DFT results

Calculations on Ba1 Fe2 Nd1 O5 (space group P4/mmm, no. 123) with r2SCAN+U yield a me* in the ab plane of 8.3 m_0 and a me*[001] of 6.7 m_0.
With r2SCAN meta-GGA, we obtain for Al4 La1 Rh1 (space group Cmcm, no. 63) a principal component of the electric field gradient at the lanthanum site of 9.03 ×10²¹ V/m², an EFG asymmetry parameter η at the La site of 0.61, a size of the La NMR quadrupolar coupling CQ of 45.0 MHz, a highest NQR transition frequency for La of 9.26 MHz, a principal component of the electric field gradient at the rhodium site of 3.37 ×10²¹ V/m² and an EFG asymmetry parameter η at the Rh site of 0.38.
With r2SCAN + SOC, we obtain for Mn1 Se2 Zr6 (space group P-62m, no. 189) a μ₀M_spin of 0.13 T.
With r2SCAN+rVV10, we obtain for Fe1 Mg1 Ni1 Se4 Sn1 (space group Pmmn, no. 59) an atomic volume of 21.7 Å³/atom.